According to optB88-vdW, cobalt diarsenide (P2_1/c, No. 14) (remark: doubtful: the gap is so narrow that the bands may be crossed or inverted) has a computed energy band gap of 0.1 eV. Experimentally, it has a band gap of 0.35 eV (thermal gap, approximate).

According to HSE06, NiV2S4 (Fd-3m, No. 227) has a computed energy band gap of 0.7 eV.

According to HSE06, SrSb2SnO6 (R3, No. 146) (at 4 GPa) has a computed energy band gap of 3.8 eV.

According to PBEsol+U+SOC, Zn4SSe2Te (P-4m2) has a computed energy band gap of 1.0 eV.

According to HSE06, barium arsenide (R-3c, No. 167) has a computed energy band gap of 1.3 eV.

According to r2SCAN, Sc6Pd5Zn (Cmmm) has a computed energy band gap of 0.0 eV.

At the r2SCAN level, La8CoRh2Cu (P2/m, No. 10) shows a computed energy band gap of 0.0 eV.

According to r2SCAN+rVV10, GaSeCl (Pnnm) has a computed energy band gap of 3.1 eV.

According to DD-r2SCANH with spin-orbit coupling, Li5TlO4 (Pmmn, No. 59) has a computed energy band gap of 4.3 eV.

According to r2SCAN, CsCrTeO6 (P312) has a computed energy band gap of 1.0 eV.

At the HSE06 level, Na2Cl3F6 (C2/c, No. 15) shows a computed energy band gap of 0.3 eV.

At the LDA level, MgV2O5 (Cmcm, No. 63) shows a computed energy band gap of 0.4 eV.

According to PBEsol, Ba2NF (R-3m, No. 166) (at 6 GPa) has a computed energy band gap of 0.6 eV.

According to LDA, CoPdNi4 (P3m1, No. 156) (+1.2% uniaxial strain along [11-20]) has a computed energy band gap of 0.0 eV.

According to HSE06+D3, (NO2)8(IF6)(PF6)7 (Cmmm, No. 65) has a computed energy band gap of 3.3 eV.

At the optB88-vdW+U level, Cu2SiO4 (I-42d) shows a computed energy band gap of 0.8 eV.